Calculations on holes in Y3ONS2 in C2/m with r2SCAN+SOC yield a maximum PF/τ at room temperature of 6.9 ×10¹⁰ W/(m K² s), a maximum PF/τ at 600 K of 17 ×10¹⁰ W/(m K² s) and a maximum PF/τ at 900 K of 23 ×10¹⁰ W/(m K² s).
Calculations on n-type carriers in B-Ta<sub>2</sub>O<sub>5</sub> in C2/c with r2SCAN+SOC yield a maximum PF/τ at room temperature of 19 ×10¹⁰ W/(m K² s), a maximum PF/τ at 600 K of 31 ×10¹⁰ W/(m K² s) and a maximum PF/τ at 900 K of 36 ×10¹⁰ W/(m K² s).
With HSE06+SOC, we obtain for electrons in MgZnO2 in I-42d a maximum PF/τ at room temperature of 2.3 ×10¹⁰ W/(m K² s), a maximum PF/τ at 600 K of 6.5 ×10¹⁰ W/(m K² s) and a maximum PF/τ at 900 K of 12 ×10¹⁰ W/(m K² s).
With HSE06+SOC, we obtain for n-type carriers in monoclinic Rb<sub>2</sub>Bi<sub>2</sub>Se<sub>3</sub>O<sub>9</sub>F<sub>2</sub> in Cm a peak τ-scaled power factor σS²/τ at room temperature under the constraint abs(S) ≥ 100 μV K⁻¹ of 3.6 ×10¹⁰ W/(m K² s).